First-principles data

Q: What does r²SCANh give for SmTiO2N in Pc, no. 7?
A: The formation energy is -3.01 eV/atom.

Q: What does r²SCAN give for CaCd5O6 in C2/m, no. 12?
A: The formation energy is -1.59 eV/atom.